Simulation summary

C3N4 (I-42m) | r2SCAN meta-GGA | conventional cell volume: 82.60 Å³ | number of formula units Z: 2
TlPN2 (Fd-3m) | HSE06 hybrid DFT | conventional cell volume: 417.9 Å³ | number of atoms in the cell: 32
disilver telluride (Cmcm) | DFT (PBE) | conventional cell volume: 338.4 Å³ | number of formula units Z: 4
MgZnHgTe₃ (C222₁) | PET-MAD-S 1.6 (machine-learned potential) | conventional cell volume: 778.2 Å³ | number of formula units Z: 4
Au₅Cu₄ (I4/mmm) | MACE-MPA-0 (machine-learned potential) | conventional cell volume (Z = 2): 280.1 Å³
K₂SnTe₃ (Cmce) | r²SCAN+rVV10 | conventional cell volume (48 atoms): 1719 Å³
pentatungsten trisilicide (P4/nmm) | r2SCAN meta-GGA | conventional cell volume (Z = 2): 232.3 Å³
rock-salt zinc monosulfide | MACE-MPA-0+D3(BJ) (machine-learned potential) | conventional cell volume: 126.7 Å³ | number of atoms in the cell: 8
Dy₂CN₂O₂ (P3̄m1) | r2SCAN meta-GGA | conventional cell volume: 97.99 Å³ | number of atoms in the cell: 7
Mo2CrN (P63/mmc) | r²SCAN+rVV10 | conventional cell volume (Z = 2): 101.8 Å³
FeRhO3 (R3m) | r²SCAN+U | conventional cell volume (hexagonal axes): 161.1 Å³ | number of atoms in the cell: 15
spinel sodium wolframate | r2SCAN meta-GGA | conventional cell volume: 751.0 Å³ | number of atoms in the cell: 56
AgCuSn (I4/mmm) | r2SCAN meta-GGA | conventional cell volume: 220.9 Å³ | number of atoms in the cell: 12 | volume per atom: 18.41 Å³
Nb₆CN₅ (P2/m) | DFT (PBEsol) | conventional cell volume (Z = 1): 127.1 Å³
Ge3Sn (Pmn21) | DFT (PBEsol) | conventional cell volume (8 atoms): 204.9 Å³
AcAgSb2 (Imm2) | r²SCAN+rVV10 | conventional cell volume (Z = 4): 453.3 Å³